Calculated properties

Q: What does r²SCAN+D3(BJ)+SOC give for cubic Cs2NaWF6 (space group Fm-3m)?
A: The unit cell volume is 676.1 Å³, the number of atoms in the cell is 40 and the volume per atom is 16.90 Å³.